Simulation summary

When MgMnSi [No. 129] is calculated with r2SCAN+rVV10, the conventional cell volume (Z = 2) is 93.55 Å³.

When LaSc2Mg3 [No. 123] is calculated with PET-OMat-S (machine-learned potential) (remark: doubtful: it relaxed to a cell whose proportions differ from the given one's by over 8%), the unit cell volume is 154.7 Å³ and the number of formula units Z is 1.